PuHCl3 (P-1); r2SCAN+rVV10; net magnetic moment 1.00 μB per atom
Li2NiSnO4 (I-4m2, #119); r2SCAN+U; net magnetic moment 0.00 μB per atom